Simulation summary

At the r²SCAN level, BiHg4Sb7 in P3m1 shows a volume of the conventional unit cell (12 atoms) of 363.1 Å³. At the PET-OMat-S (machine-learned potential) level, Hg2Cd2S2SeTe in Amm2 shows a volume of the conventional unit cell of 478.8 Å³ and a number of formula units Z of 2. At the revPBE+D3 level, Ca2N in R-3m shows a volume of the conventional unit cell (hexagonal axes, 9 atoms) of 204.3 Å³. According to MACE-MPA-0 (machine-learned potential), Al5CuNi2 in Pm has a volume of the conventional unit cell (Z = 1) of 107.6 Å³. At the r²SCAN level, Ni3EuN3 in P6/mmm shows a volume of the conventional unit cell (7 atoms) of 84.28 Å³ and a volume per atom of 12.04 Å³. At the rVV10 level, C16H22Br6F2As2Sn in P-1 shows a volume of the conventional unit cell (49 atoms) of 662.7 Å³. According to r²SCAN, Sc2Se3O9 in P6_3/m has a volume of the conventional unit cell of 445.2 Å³, a number of formula units Z of 2 and a volume per atom of 15.90 Å³. At the GGA-PBEsol level, BAlN2 in P-4m2 shows a volume of the conventional unit cell (4 atoms) of 32.25 Å³. At the r²SCAN level, SnMg2Te3 in P-3m1 shows a volume of the conventional unit cell of 171.0 Å³, a number of atoms in the cell of 6 and a volume per atom of 28.51 Å³. According to r²SCAN, Nb2SrKO6F in Immm has a volume of the conventional unit cell of 664.8 Å³ and a number of atoms in the cell of 44. At the GGA-PBE level, GaBAsSb in Pmm2 shows a volume of the conventional unit cell (4 atoms) of 84.34 Å³. According to r²SCAN+rVV10, Ir3Hf in Pm-3m has a volume of the conventional unit cell of 60.93 Å³ and a number of atoms in the cell of 4. According to r²SCAN, BaCa5Zn6 in Cmmm has a volume of the conventional unit cell of 622.6 Å³ and a number of atoms in the cell of 24. At the MACE-MPA-0 (machine-learned potential) level, CuFe2Ta3 in P4/mmm shows a volume of the conventional unit cell of 87.31 Å³, a number of formula units Z of 1 and a volume per atom of 14.55 Å³. According to r²SCAN, BeHgCd2S4 in R3m has a volume of the conventional unit cell (hexagonal axes, Z = 3) of 546.5 Å³. At the r²SCAN+U level, LiNiTiP2O8 in P2_1/m shows a volume of the conventional unit cell (26 atoms) of 280.3 Å³.